r²SCAN gives Ag₂B₃AsS₈ (space group P4̄) a unit-cell volume of 255.4 Å³ and a number of atoms in the cell of 14.